Crystal, Symmetry, Case, Theory, Result
CuRh2CaB, #123, -, DFT (r2SCAN), E above hull 100 meV per atom; atomization energy per atom 5.03 eV atom⁻¹; density of states at the Fermi level 0.17 per eV per atom; unenhanced Sommerfeld coefficient γ 2.00 mJ/(mol K²); theoretical density 7.52 g/cm³
W2Re10C7, P63/mmc, -, "PET-MAD, by thermodynamic integration", m.p. (universal ML force field) 2557 K; uMLIP-predicted latent heat of melting 1239 kJ/mol; volume change on fusion calculated with a universal interatomic potential 10.3 %
Ag6Mg5Sc, #71, -, DFT (r2SCAN), E above hull 21 meV per atom; atomization energy per atom 2.69 eV atom⁻¹; density of states at the Fermi level 0.40 per eV per atom; unenhanced Sommerfeld coefficient γ 11.4 mJ/(mol K²); theoretical density 6.11 g/cm³
Rh4WLi3, #139, -, DFT (r2SCAN), E above hull 0.0 meV per atom; atomization energy per atom 4.53 eV atom⁻¹; density of states at the Fermi level 0.33 per eV per atom; unenhanced Sommerfeld coefficient γ 6.24 mJ/(mol K²); theoretical density 10.01 g/cm³; E_form (SOC) -0.219 eV atom⁻¹
La10Sb3Te3, #189, -, r²SCAN+rVV10, E above hull 31 meV per atom; atomization energy per atom 4.91 eV atom⁻¹; density of states at the Fermi level 0.70 per eV per atom; unenhanced Sommerfeld coefficient γ 26.4 mJ/(mol K²); theoretical density 6.87 g/cm³; E_form (SOC) -1.274 eV atom⁻¹
MnZnAsO6, #163, -, r²SCAN+U, S_vib at 50 K 8.1 J/(mol K); S_vib at 100 K 33.3 J/(mol K); S_vib at 200 K 95.4 J/(mol K); S_vib at 298 K 153.9 J/(mol K); S_vib at 600 K 285.3 J/(mol K); S_vib at 1000 K 394.2 J/(mol K)
ZnTiLa2As2O2, #115, on the lattice of La2TiZnSb2O2, PBEsol+DMFT, electronic specific heat coefficient Cel/T 19.056 mJ/(mol K²)
MgCaSe2, #166, -, DFT (r2SCAN), entropy at 298.15 K 134.48 J/(mol K)